First-principles data

Crystal; Symmetry; Theory; Result
YSc₃; Pmm2, orthorhombic; r2SCAN meta-GGA; "energy above the hull (EAH) 38 meV atom⁻¹; cohesive energy (E_coh) 4.01 eV/atom; total DOS at the Fermi energy 0.88 per eV per atom; unrenormalised electronic heat capacity coefficient 8.28 mJ/(mol K²); volumetric mass density 3.43 g/cc"
MnTaO₄; P-1, triclinic; r²SCAN+U; "lattice vibrational entropy at 50 K 6.0 J/(mol K); lattice vibrational entropy at 100 K 23.4 J/(mol K); lattice vibrational entropy at 200 K 66.6 J/(mol K); lattice vibrational entropy at 298 K 106.2 J/(mol K); lattice vibrational entropy at 600 K 195.0 J/(mol K); lattice vibrational entropy at 1000 K 267.0 J/(mol K)"